According to LDA, NaZnCO3F (P-6m2) (remark: doubtful) has a hole effective mass (harmonic mean over directions) of 2.459 m0.
According to PBEsol, antiperovskite Ti₃InC has a density of electronic states g(E) within roughly 0.2 eV on either side of the Fermi level of 0.673 states/eV per atom, a Drude plasma energy ħω_p averaged over directions of 2.831 eV and a direction-averaged ρλ of 16.10 10⁻¹⁶ Ω m².